We ran r2SCANh on Sc15In16GaO48 (#146) and found that its conventional cell volume (hexagonal axes) is 2892 Å³ and its number of formula units Z is 3.
When C20H12FIO2S (#2) is calculated with r2SCAN+rVV10, the cell volume (74 atoms) is 827.3 Å³.
We ran PBE+U on Sr8RuMn3O16 (#139) and found that its volume of the unit cell (56 atoms) is 771.7 Å³.
We ran mBEEF on Na (#229) and found that its cell volume V (2 atoms) is 77.14 Å³.
We ran DFT (r2SCAN) on TiAl (P-6m2) and found that its unit cell volume is 33.03 Å³ and its number of formula units Z is 1.
When ZrNbAs (#62) is calculated with DFT (r2SCAN), the conventional cell volume (Z = 4) is 219.2 Å³.
When Cs2ThBr5I (#107) is calculated with DFT-PBEsol, the unit cell volume is 719.7 Å³ and the number of formula units Z is 2.
When Mn5Fe2Ni3 (P4/mmm) is calculated with DFT (r2SCAN) (remark: doubtful: it relaxed to a cell whose proportions differ from the given one's by over 8%), the cell volume (10 atoms) is 127.1 Å³ and the volume per atom is 12.71 Å³.
We ran DFT (r2SCAN) on Mg2Cu (Fddd) and found that its volume of the conventional unit cell (48 atoms) is 851.5 Å³.
We ran DFT-PBEsol on PbSnTe2 (#123) and found that its unit cell volume is 129.3 Å³ and its number of atoms in the cell is 4.
We ran DFT-PBEsol on Ga2BN2P (#44) and found that its unit cell volume (Z = 2) is 138.5 Å³ and its volume per atom is 11.54 Å³.
When BeAl2S4 (#121) is calculated with DFT (r2SCAN), the unit cell volume (14 atoms) is 269.1 Å³.
We ran DFT (r2SCAN) on Sr2Pt4InSb3 (#115) and found that its cell volume V (Z = 1) is 231.4 Å³.
We ran rigid-ion Morse (force field) on Sr2ZrTiO6 (I4/m) and found that its unit cell volume is 262.0 Å³ and its number of formula units Z is 2.
We ran r2SCAN+rVV10 on CsLiMgI4 (#23) and found that its cell volume V (14 atoms) is 604.8 Å³.
When SiO2 (#87) is calculated with DFT-PBEsol, the unit cell volume (24 atoms) is 227.6 Å³.